DFT results

Task: estimate the r²SCAN+U result for Ra2Ni(OH)6 (P21/c).
Answer: net magnetic moment 0.00 μB per atom

Q: What does HSE06 hybrid DFT give for Rb$_{2}$TeS$_{2}$ (Cmc2$_{1}$)?
A: The calculated band gap is 1.94 eV.

Q: What does r2SCAN meta-GGA give for Hf$_{3}$Mn$_{2}$Ni (P4/mmm)?
A: The bulk modulus is 168 GPa.

Task: estimate the r²SCAN + SOC result for conduction-band electrons in rubidium diuranate (P2$_{1}$/c).
Answer: Seebeck coefficient at 900 K (doping 1e+18 per cm³) -719 μV/K, Seebeck coefficient at 900 K (doping 1e+19 per cm³) -522 μV/K, Seebeck coefficient at 900 K (doping 1e+20 per cm³) -324 μV/K and Seebeck coefficient at 900 K (doping 1e+21 per cm³) -133 μV/K

Q: What does HSE06 hybrid DFT give for CdAl$_{2}$C (P6$_{3}$/mmc) (on the lattice of GaAl2C)?
A: The calculated band gap is 0.00 eV.

Task: estimate the r²SCAN+rVV10 result for the (311) surface of Pb7SnTe8 (Fm-3m) (ending in half a plane of Pb over half a plane of Te, PbSn (out of Pb3Sn) and 4 Te, from the bulk band edges).
Answer: surface ionization energy 4.10 eV

Task: estimate the HSE06 hybrid DFT result for GaAlBAs$_{3}$ (P3m1).
Answer: calculated smallest direct gap 1.036 eV

Q: What does r2SCAN meta-GGA give for Zr$_{2}$IrSi (P2$_{1}$/m)?
A: The resistivity times mean free path along worst axis is 20.8 ×10⁻¹⁶ Ω m².